Compound	Space group	Functional	Result
Pt2TiS3Se3	P3m1	vdW-DF-C09	unit cell volume (9 atoms) 177.4 Å³
GaRh	P2_13	PBEsol	unit cell volume 110.8 Å³; number of atoms in the cell 8
SnCuLa	P6_3/mmc	r2SCAN	unit cell volume 150.8 Å³; number of formula units Z 2
Li7N2Cl	Imm2	r2SCANh	unit cell volume (Z = 2) 201.4 Å³
InNi2Mg	P4/mmm	SOGGA	unit cell volume (Z = 1) 56.48 Å³
SrSbS3	C2/m	r2SCAN+rVV10	unit cell volume 537.8 Å³; number of atoms in the cell 20
Be2GeSiP4	I-4	OFR2	unit cell volume 271.4 Å³; number of atoms in the cell 16
Al4PtCa	Cmcm	r2SCAN+SOC	unit cell volume 448.6 Å³; number of formula units Z 4; volume per atom 18.69 Å³
Zr2Ge2SeS	P4mm	LDA	unit cell volume 106.0 Å³; number of formula units Z 1; volume per atom 17.66 Å³
Rb3HCl2	P-3m1	HSE06	unit cell volume (Z = 1) 203.9 Å³
Pb5Se2Te3	R-3m	r2SCAN+rVV10	unit cell volume (hexagonal axes) 959.3 Å³; number of formula units Z 3
Mo3Nb	P2_1/m	r2SCAN	unit cell volume 132.6 Å³; number of atoms in the cell 8
Li2CO3	P63/mcm	HSE06	unit cell volume (Z = 2) 97.08 Å³
NiIrMo2	Pmmm	MACE-MPA-0 (machine-learned potential)	unit cell volume (Z = 1) 56.10 Å³
Sc2V2O7	Fd-3m	r2SCAN+U	unit cell volume (Z = 8) 910.8 Å³; volume per atom 10.35 Å³
Ag5AsSe6	C2/m	r2SCAN	unit cell volume 503.3 Å³; number of formula units Z 2
CuSbS3	R-3	HSE06	unit cell volume (hexagonal axes, Z = 6) 694.2 Å³; volume per atom 23.14 Å³
ordered Sn0.25Ge0.75Te	Cm	PBE	unit cell volume (16 atoms) 482.6 Å³
MgZnSe2	Pnma	r2SCAN+rVV10	unit cell volume (16 atoms) 449.8 Å³
VTaNa2S4	P-62m	r2SCAN	unit cell volume 409.6 Å³; number of formula units Z 3; volume per atom 17.07 Å³
Al4Ag6SrGe2O12	Cm	r2SCAN	unit cell volume 621.5 Å³; number of atoms in the cell 50; volume per atom 12.43 Å³
CoRu3La2	R-3m	r2SCAN	unit cell volume (hexagonal axes, 18 atoms) 331.4 Å³
ordered CuSe0.5S0.5	P-4m2	r2SCAN	unit cell volume (4 atoms) 74.44 Å³
W4Nb4Ta14CsAs4	P4/mmm	r2SCAN	unit cell volume (Z = 1) 537.8 Å³